Simulation summary

- P3̄m1 Co₂AlSi₂(0001) on Fd3̄m Si(111): r²SCAN+rVV10 minimum distance across the interface d_min 2.28 Å